Computed values

Calculations on AgAl (space group No. 59) with GGA-PBE yield a unit cell volume (Z = 2) of 67.36 Å³.
With r2SCAN+D3(BJ), we obtain for AlSe2 (space group No. 1) a unit cell volume of 147.9 Å³ and a number of formula units Z of 2.
With r²SCAN, we obtain for BaZnGe3 (space group No. 107) a unit cell volume of 225.6 Å³ and a number of formula units Z of 2.
Calculations on galena (lead(II) sulfide) with GGA-PBEsol yield a unit cell volume of 205.0 Å³ and a number of atoms in the cell of 8.